According to DFT-r2SCAN, SrPd₂Ge (Pnma) has a mean Bader basin volume (Sr) of 17.8 Å³, a mean Bader basin volume (Pd) of 21.9 Å³ and a mean Bader basin volume (Ge) of 18.2 Å³.